Calculated properties

Crystal	Space group	System	Theory	Remark	Result
tetragonal Pd2AgAu	P4/mmm	-	r²SCAN	-	free-carrier plasma energy without interband screening 6.16 eV; unscreened plasma energy (minimum over polarisation directions) 6.01 eV; −ε_1/ε_2 at 633 nm 0.36; solar absorptivity of the opaque material 35 %; visible light transmittance of a 10 nm film 29 %; width of the photon-energy range with hyperbolic dispersion 0.00 eV
monoclinic InTeI	P2_1/c	-	r2SCAN+rVV10	-	mean phonon frequency ⟨ω⟩ for In atoms 116 cm-1; mean phonon frequency ⟨ω⟩ for Te atoms 106 cm-1; mean phonon frequency ⟨ω⟩ for I atoms 66 cm-1
orthorhombic CsAcCdTe3	Cmcm	-	r2SCAN+rVV10	-	centroid of the occupied Ac 5f PDOS (E_VBM = 0) -2.06 eV; Te 5s electron count per atom (filled states) 1.8; centroid of the occupied Te 5s PDOS (E_VBM = 0) -9.93 eV; Te 5p electron count per atom (filled states) 4.8; centroid of the occupied Te 5p PDOS (E_VBM = 0) -1.31 eV
Ba2Ni2Ir	R-3m	-	r2SCAN+rVV10	-	partial DOS of Ba 5d states at E_F per eV and Ba atom 0.51; partial DOS of Ni 3d states at E_F per eV and Ni atom 0.32; partial DOS of Ir 5d states at E_F per eV and Ir atom 0.37
orthorhombic Ba2CeGaS5	Cmc2_1	-	r2SCAN+rVV10	-	electron mass parallel to the a-axis 0.26 m₀; m_e*[001] 0.86 m₀; electron effective mass m_e* along the b direction 2.8 m₀
α-Al2O3	-	V_Al defect	HSE	v_Al can rearrange into a lower defect	(0/-) acceptor level above the valence band 1.52 eV; (0/-) acceptor level below the conduction band 6.59 eV; (-/2-) double acceptor level above the valence band 1.65 eV; (-/2-) double acceptor level below the conduction band 6.46 eV; (2-/3-) triple acceptor level above the valence band 1.89 eV; (2-/3-) triple acceptor level below the conduction band 6.21 eV
rhombohedral AgSn2TeS3	R-3m	-	r2SCAN+rVV10	-	electric field gradient V_zz at Ag 13.1 ×10²¹ V/m²; EFG asymmetry (Ag) 0.00; electric field gradient V_zz at Te -6.71 ×10²¹ V/m²; EFG asymmetry (Te) 0.00; electric field gradient V_zz at S -6.18 ×10²¹ V/m²; EFG asymmetry (S) 0.78
hexagonal BaRh2In9	P6/mmm	-	r²SCAN	-	electric field gradient V_zz at Ba -0.32 ×10²¹ V/m²; EFG asymmetry (Ba) 0.00; abs(C_Q) for Ba 1.84 MHz; maximum barium nuclear quadrupole resonance (NQR) frequency 0.920 MHz; electric field gradient V_zz at Rh -1.47 ×10²¹ V/m²; EFG asymmetry (Rh) 0.00
C20H24N6NiO4	P-1	-	r2SCAN+rVV10	-	C24 3.2 GPa; C25 -6.0 GPa; C26 -2.7 GPa; C34 -0.4 GPa; C35 -1.3 GPa; C36 -0.2 GPa
ScAlPAs	R3m	+1% biaxial strain in the (11-20) plane, other dimensions held	r²SCAN	-	lowest optical phonon frequency at Γ (imaginary shown as negative) 39.04 cm-1; average electronic part of the relative permittivity 8.132; mean long-wavelength refractive index 2.852
orthorhombic NbV2P	Cmcm	-	r²SCAN	metallic, and in good metals electrons carry most of the heat	B/G 1.88; speed of sound (longitudinal) 7.40 km s⁻¹; transverse speed of sound 4.13 km s⁻¹; Debye sound velocity v_D 4.59 km s⁻¹; Debye temp. 568 K; minimum lattice thermal conductivity κ_min 1.5 W/m-K
Cd3BeS4	I-42m	-	GW (G0W0 from r2SCAN)	-	calculated direct band gap 3.05 eV; spectral weight of the quasiparticle peak at the VBM 0.78; quasiparticle renormalization factor Z at the CBM 0.81; calculated E_gap with SO coupling 3.03 eV; calculated minimum direct band gap with spin-orbit coupling 3.03 eV